Computed values

[r²SCAN+rVV10] SrMg2Sb2 (P-3m1), (10-12) surface, ending in half a plane of Sr over Mg, from the bulk band edges: surface ionization potential (IP) = 3.56 eV